Simulation summary

rVV10 run on HfSnPtSe6 [R3] (remark: without LO-TO splitting) finished: highest zone-center phonon frequency = 208 cm-1
r2SCAN+rVV10 run on NbPtTe5 [Cmcm] finished: plasma frequency = 3.04 eV, rms Fermi velocity = 7.04 ×10⁵ m/s, resistivity times mean free path = 39.4 ×10⁻¹⁶ Ω m², lowest plasma frequency = 0.96 eV, highest plasma frequency = 4.14 eV, resistivity times mean free path along best axis = 23.1 ×10⁻¹⁶ Ω m²
r2SCAN meta-GGA run on tetragonal ordered Mg₀.₅Cd₀.₅S [P4/mmm], at the lattice parameters of MgCdSe₂ finished: lowest optical phonon at the zone centre (negative if imaginary) = 31.99 cm⁻¹
HSE06 + spin-orbit coupling run on cubic B6 Mg4 O13 [I4̄3m], valence-band holes (remark: The holes are so heavy that they may hop rather than move in bands, which the calculation assumes) finished: Seebeck coefficient at 900 K (doping 1e+18 per cm³) = 890 μV/K, Seebeck coefficient at 900 K (doping 1e+19 per cm³) = 692 μV/K, Seebeck coefficient at 900 K (doping 1e+20 per cm³) = 494 μV/K, Seebeck coefficient at 900 K (doping 1e+21 per cm³) = 295 μV/K
r2SCAN meta-GGA run on orthorhombic strontium nickel phosphide (SrNi₁₀P₆) [Cmce] finished: mean Bader charge (Sr) = 1.49 e, mean Bader charge (Ni) = 0.13 e, mean Bader charge (P) = -0.46 e
r2SCAN meta-GGA run on triclinic Cu3 P12 Si8 V1 [P1] finished: shear modulus = 49 GPa, Young's modulus = 126 GPa
r2SCAN meta-GGA run on rhombohedral calcium gallium arsenide (CaGa₂As₂) [R3̄m], small electron polaron (remark: no self-trapped carrier was found) finished: trapping energy = 0.00 eV
HSE06 hybrid DFT run on rhombohedral B1 In1 S2 [R3̄m] finished: calculated band gap = 2.21 eV